Calculated properties

crystal  symmetry  functional  result  measured
Ag2V2O7  C2/m  r2SCAN meta-GGA  maximum integrated spin magnetization within an atomic sphere 0.35 Bohr magnetons  -
UPTe  I4/mmm  r2SCAN meta-GGA  maximum integrated spin magnetization within an atomic sphere 2.09 Bohr magnetons  ordered moment 1.4 μB (UGeTe type, for U)
V2Nb2MgO8  C2  r2SCAN+U  maximum integrated spin magnetization within an atomic sphere 2.12 Bohr magnetons  -
In2Ti6Si  P-62m  r2SCAN meta-GGA  maximum integrated spin magnetization within an atomic sphere 0.98 Bohr magnetons  -
UTe2I2  C2/m  r2SCAN+rVV10  maximum integrated spin magnetization within an atomic sphere 2.19 Bohr magnetons  -
RhNaF5  C2/c  r2SCAN meta-GGA  maximum integrated spin magnetization within an atomic sphere 0.56 Bohr magnetons; avg. spin splitting (VBM − 1 eV to VBM) 0.019 eV; avg. spin splitting (CBM to CBM + 1 eV) 0.024 eV; stabilization energy of the best altermagnetic state over the best competing magnetic state -0.2 meV per magnetic atom  -
BaPbCu2F8  I422  r2SCAN+U  maximum integrated spin magnetization within an atomic sphere 0.78 Bohr magnetons; stabilization energy of the best altermagnetic state over the best competing magnetic state -0.3 meV per magnetic atom  -
MnCa5P4  Cm  r2SCAN meta-GGA  maximum integrated spin magnetization within an atomic sphere 4.02 Bohr magnetons  -
Pt3MnCa2Si4  P-4m2  r2SCAN meta-GGA  maximum integrated spin magnetization within an atomic sphere 3.41 Bohr magnetons  -
Au2EuSi2  I4/mmm  r2SCAN meta-GGA  maximum integrated spin magnetization within an atomic sphere 6.76 Bohr magnetons  -
Pd8V2Hf  C2/m  r2SCAN meta-GGA  maximum integrated spin magnetization within an atomic sphere 1.82 Bohr magnetons  -
Tc2LiBr8  P1  r2SCAN+rVV10  maximum integrated spin magnetization within an atomic sphere 1.82 Bohr magnetons  -